Computed values

Crystal  Symmetry  Theory  Remark  Result
Zr4CN3  Pmmm  AM05  -  unit cell volume (8 atoms) 96.58 Å³
PtCu  Pm-3m  PET-MAD-S 1.6 (machine-learned potential)  -  unit cell volume (Z = 1) 27.03 Å³
chalcopyrite AgAlS2  I-42d  DFT-r2SCAN  doubtful: two programs disagree under PBEsol  cell volume V (Z = 4) 338.6 Å³; volume per atom 21.17 Å³
Ba15MnSn8Te24  P1  HSEsol  -  volume of the conventional unit cell (Z = 1) 1894 Å³
Hf5ZrSe3  R3  DFT-HSE06  -  unit cell volume (hexagonal axes) 568.8 Å³; number of atoms in the cell 27
Ge5Sn3  R3m  DFT-PBEsol  -  unit cell volume (hexagonal axes) 653.1 Å³; number of formula units Z 3
Sr2TiMnO6  P4/mmm  PET-OMat-S (machine-learned potential)  not the ground state  cell volume 119.5 Å³; number of atoms in the cell 10; volume per atom 11.95 Å³
TiZr2TaSi4  Pmm2  PET-OMat-S (machine-learned potential)  -  conventional cell volume 133.8 Å³; number of formula units Z 1; volume per atom 16.72 Å³
Ti2Ga3Al  I-4m2  DFT-r2SCAN  -  conventional cell volume (24 atoms) 369.4 Å³
Na5Cr2Nb3O10  R3m  DFT-r2SCAN  -  cell volume (hexagonal axes, 60 atoms) 639.0 Å³
Mg2Sc2O5  P-1  DFT-r2SCAN  -  unit cell volume (18 atoms) 201.6 Å³
CoPb2  Fddd  DFT-PBEsol  -  volume of the conventional unit cell 978.2 Å³; number of formula units Z 16; volume per atom 20.38 Å³
As2Te2Se  Cm  r²SCAN+D4  -  unit cell volume (Z = 2) 341.3 Å³; volume per atom 34.13 Å³
BaLuCuSe3  Pnma  DFT-r2SCAN  -  unit cell volume 626.2 Å³; number of formula units Z 4
Mg3P2  Pn-3m  DFT-PBEsol  -  conventional cell volume 214.1 Å³; number of formula units Z 2
TmAgTe2  P3m1  r²SCAN+rVV10  -  cell volume V (Z = 1) 123.0 Å³